{"compound": "TiNbCoNiSi₂", "space_group": "Pmc2₁", "method": "DFT (r2SCAN)", "total spin moment [μB per formula unit]": 0.00}
{"compound": "SrAgCuTe₂", "space_group": "Pnma", "method": "HSE06+D3", "net moment [μB/formula unit]": 0.00}
{"compound": "LiZn₃F₈", "space_group": "Cm", "method": "DFT (r2SCAN)", "net moment [μB/formula unit]": 0.98}
{"compound": "HfTi₂N", "space_group": "Cmmm", "method": "DFT (r2SCAN)", "magnetic moment [μB/formula unit]": 0.00}
{"compound": "Mo₂Mn", "space_group": "I4/mmm", "method": "DFT (LDA)", "remark": "not the ground state", "net magnetic moment [μB/formula unit]": 0.39}
{"compound": "Rb₄RhSbBr₁₂", "space_group": "P4/mmm", "method": "r²SCAN+rVV10", "total magnetic moment [μB/formula unit]": 0.12}
{"compound": "MgHPO3·H2O", "space_group": "Pmn21", "method": "DFT-PBE", "magnetic moment [μB per formula unit]": 0.00}
{"compound": "CoPd", "space_group": "P6̄m2", "method": "RPBE", "net magnetic moment [μB/formula unit]": 2.24}
{"compound": "orthorhombic ZnGeN₂", "method": "DFT-PBEsol", "magnetic moment [μB per formula unit]": 0.00}
{"compound": "Sr3FeGe2O8", "space_group": "C2/c", "method": "PBE+U", "remark": "another spin order may be lower", "magnetic moment [μB per formula unit]": 4.00}
{"compound": "Mg2Pt3O8", "space_group": "R3m", "method": "DFT (r2SCAN)", "net moment [μB/formula unit]": 0.00}
{"compound": "Ga2SnBi2", "space_group": "C2/m", "method": "r²SCAN+rVV10", "net moment [μB/formula unit]": 0.00}